r2SCAN+U fit to orders run on MnO (P63/mmc), transition: Néel finished: Curie–Weiss temperature ΘCW from exchange parameters fitted to magnetic orderings = -468 K, spin-wave bandwidth (total-energy mapping method) = 33 meV, spin-wave speed c from a spin model fitted to the energies of magnetic orderings = 12.0 km/s [observed: MnO (fcc, Fm-3m): Curie-Weiss temperature -610 K]
r2SCAN fit to orders run on thiospinel CoRh2S4 (Fd-3m), transition: Néel finished: Curie–Weiss temperature ΘCW from exchange parameters fitted to magnetic orderings = -421 K, spin-wave bandwidth (total-energy mapping method) = 73 meV, spin-wave speed c from a spin model fitted to the energies of magnetic orderings = 34.5 km/s [observed: Curie-Weiss temperature -400 K (spinel, Curie-Weiss range 450-800 K)]